Computed values

Crystal	Space group	System	Method	Remark	Result
Ge1 O3 Zn1	P1, no. 1	-	r2SCAN	-	net magnetic moment μ 0.00 μB/atom
C$_{13}$H$_{14}$ClN	P2$_{1}$, no. 4	-	r²SCAN+rVV10	-	formation energy -0.10 eV per atom
B6 Cr1 O18 Sr6 Y1	R-3, no. 148	-	r²SCAN+U	-	formation energy -3.15 eV per atom
As2 Ni1 Sc1	I4/mmm, no. 139	-	r2SCAN	-	shortest Ni–As bond length 2.39 Å; nearest-neighbour As–As distance 2.65 Å; shortest Sc–As bond length 2.81 Å
Sr2Ni(PO4)2	P21/c	-	r²SCAN+U shifted to the HSE06 gap	-	optical absorption edge at 1 μm⁻¹ (direct transitions only) 5.92 eV; calculated absorption onset relative to the band gap 0.60 eV; optical absorption edge at 10 μm⁻¹ (direct transitions only) 6.39 eV; direct optical absorption coefficient α at λ = 589 nm 0.00 per μm; ideal PCE at 0.5 μm absorber thickness (direct transitions only) 0.0 %
Ga4 Pd2 Sc3	C2/m, no. 12	-	r2SCAN	-	Sc 3d orbital occupancy per atom 1.8; occupied Sc 3d band center relative to the Fermi level -2.05 eV; Pd 4d orbital occupancy per atom 9.2; occupied Pd 4d band center relative to the Fermi level -3.68 eV; Ga 4s orbital occupancy per atom 1.1; occupied Ga 4s band center relative to the Fermi level -6.77 eV
Y3Au3Sb4	I-43d	Y on Au's site	r²SCAN with HSE06 band edges	-	E(2+/1+) - E$_{VBM}$ 0.44 eV; E$_{CBM}$ - E(2+/1+) 0.53 eV; E(1+/0) - E$_{VBM}$ 0.89 eV; E$_{CBM}$ - E(1+/0) 0.08 eV
sulvanite Cu3NbTe4	P-43m	Mg on Cu's site, in the growth that favours it most	r²SCAN+rVV10 with HSE06 band edges	further charges may be stable	ΔE$_{f}$(q = +1) with the Fermi energy at the VBM 0.39 eV; ΔE$_{f}$(q = 0) with the Fermi energy at the VBM 1.41 eV